DFT results

r2SCAN gives MgNiZn4 (Pmma) a Bader volume averaged over Mg sites of 6.0 Å3, a Bader volume averaged over Ni sites of 14.2 Å3 and a Bader volume averaged over Zn sites of 16.4 Å3.
PBEsol predicts that AlIrCo4 (F-43m) has a net spin moment of 1.12 μB/atom.
r2SCAN+rVV10 with HSE06 band edges gives antisite Se on the Sb sublattice (SeSb) in Ga4SnSb2Se (I-42m) (in the growth that favours it most) a ΔEf(q = +1) with the Fermi energy at the VBM of 0.17 eV, a ΔEf(q = 0) with the Fermi energy at the VBM of 0.83 eV and a ΔEf(q = -1) with the Fermi energy at the VBM of 2.12 eV.
r2SCAN+D3(BJ) predicts that a neutral vacancy on the K sublattice (VK) (9-fold site) in K7NbAs4 (Pmn21) (24-atom cell) has a net spin magnetization integrated over the cell of 1 Bohr magnetons and a largest on-site spin moment of 0.186 Bohr magnetons.